Computed values

formula	space group	system	functional	remark	result
Ra2La4CuPtO10	Cmmm	-	r2SCAN+U	-	5d orbital population per Pt atom (occupied states) 8.3; platinum 5d band centre (filled states only, valence band top at zero) -2.47 eV; 2p orbital population per O atom (occupied states) 4.9; oxygen 2p band centre (filled states only, valence band top at zero) -2.59 eV
K2NiAs2	No. 63	conduction electrons	r2SCAN+SOC	The undoped crystal's own electrons and holes change the coefficient by 10 μV/K or more up to 10¹⁸ per cm³ at 300 K, up to 10¹⁹ at 600 K and up to 10²⁰ at 900 K, and the second set's often at heavier doping and lower temperature too. Those values hang on the gap, and on giving electrons and holes the same relaxation time. r2SCAN usually makes a gap too narrow. HSE06 gives these bands a gap of 1.41 eV	thermoelectric power at 900 K and a carrier density of 1e+18 cm⁻³ -155 μV K⁻¹; thermoelectric power at 900 K and a carrier density of 1e+19 cm⁻³ -168 μV K⁻¹; thermoelectric power at 900 K and a carrier density of 1e+20 cm⁻³ -233 μV K⁻¹; thermoelectric power at 900 K and a carrier density of 1e+21 cm⁻³ -143 μV K⁻¹
CaB2Se4	I4/m	on the lattice of CaB2S4	PBEsol	-	mh* (harmonic average over directions) 0.574 m₀
BaMgAu2In	No. 119	-	r2SCAN	-	average QTAIM atomic volume of Ba 27.3 Å3; average QTAIM atomic volume of Mg 8.0 Å3; average QTAIM atomic volume of Au 33.9 Å3; average QTAIM atomic volume of In 25.3 Å3
Sn3Sb4	No. 215	-	r2SCAN+rVV10	-	calculated smallest valence-to-conduction band separation at the same k-point 0.22 eV; calculated SOC-corrected band gap 0.07 eV
MnMo2F12	No. 2	-	r2SCAN+U+rVV10	-	band-gap shift per unit pressure -26.1 meV/GPa; calculated bandgap volume deformation potential αV 0.53 eV; calculated direct-gap volume deformation potential aV 0.50 eV; d ln μ/d ln V of the magnetic moment μ 0.02; bulk modulus under hydrostatic loading 20.3 GPa
Pb4SnSe5	No. 166	-	r2SCAN+rVV10	-	electron mass m* in the basal (ab) plane 0.15 m₀; effective mass of electrons along the crystallographic c axis 0.16 m₀
NaTl2YCl6	No. 148	-	r2SCAN+rVV10 shifted to the HSE06 gap	-	long-wavelength refractive index 1.86; clamped-ion dielectric permittivity ε(∞) 3.44; refractive index at a wavelength of 589 nm 1.90; optical birefringence (λ → ∞) 0.028; 589 nm birefringence 0.030; V-number 29